Calculated properties

With r²SCAN, we obtain for Os2SrF11 in #140 an energy of formation of -2.43 eV per atom.
With r2SCAN+rVV10 shifted to the HSE06 gap, we obtain for Pa2LiRb3S6 in #12 a calculated onset above band gap of 0.02 eV, an onset of direct absorption at 10 per μm of 4.73 eV, a direct absorption at 589 nm of 0.00 per μm and an efficiency of an ideal solar cell 0.5 μm thick by direct absorption of 14.0 %.